## VZrS2Se2 [No. 10]
r²SCAN+D3(BJ)+SOC results
remark: another spin order may be lower
net magnetic moment: 1.08 μB per formula unit

## Tl2MgSnTe4 [I-42m]
r²SCAN+rVV10 results
net magnetic moment: 0.00 μB per formula unit

## SnHf4C3 [No. 194]
r²SCAN results
net magnetic moment: 0.00 μB per formula unit

## LiSn(PO4)(OH) [P-1]
r²SCAN results
net magnetic moment: 0.00 μB per formula unit